1. GaInO₂Ti₆ (No. 38): PBEsol+DMFT Sommerfeld coefficient γ 19.12 mJ/(mol K²)
2. Co3Al2Ge2 (Immm): PBEsol+DMFT Sommerfeld coefficient γ 7.700 mJ/(mol K²)
3. CrW₂ (001) surface (No. 139), film thickness 13.7 Å: PBEsol+DMFT Sommerfeld coefficient γ 8.145 mJ/(mol K²)
4. Co₆TaTi₅ (010) surface (No. 65), film thickness 6.3 Å: PBEsol+DMFT Sommerfeld coefficient γ 33.58 mJ/(mol K²)
5. In₂RhY (No. 63), (100) plane strained biaxially by -0.8%: PBEsol+DMFT Sommerfeld coefficient γ 6.612 mJ/(mol K²)
6. AsHfNb (No. 129): PBEsol+DMFT Sommerfeld coefficient γ 4.179 mJ/(mol K²)
7. Hf3Pd2Al3 (P-62m), -3% uniaxial strain along [1-100]: PBEsol+DMFT Sommerfeld coefficient γ 10.848 mJ/(mol K²)
8. TiW₃ (No. 225): PBEsol+DMFT Sommerfeld coefficient γ 7.956 mJ/(mol K²)
9. BCoPtY₂ (No. 123), (110) plane strained biaxially by +1.5%: PBEsol+DMFT Sommerfeld coefficient γ 12.975 mJ/(mol K²)
10. C₂Cr₂Hf (No. 166): PBEsol+DMFT Sommerfeld coefficient γ 14.715 mJ/(mol K²)
11. Co₂Fe₅Pd (No. 44): PBEsol+DMFT Sommerfeld coefficient γ 118.64 mJ/(mol K²)
12. BaTiP2 (R-3m): PBEsol+DMFT Sommerfeld coefficient γ 2.116 mJ/(mol K²)
13. VRh3 (R-3m): PBEsol+DMFT Sommerfeld coefficient γ 6.408 mJ/(mol K²)
14. FeIr₃Ru (No. 12): PBEsol+DMFT Sommerfeld coefficient γ 25.620 mJ/(mol K²)
15. Co₅Ti (No. 65): PBEsol+DMFT Sommerfeld coefficient γ 59.976 mJ/(mol K²)
16. FeRu₂Ti₃ (No. 123), at 12 gigapascals: PBEsol+DMFT Sommerfeld coefficient γ 4.908 mJ/(mol K²)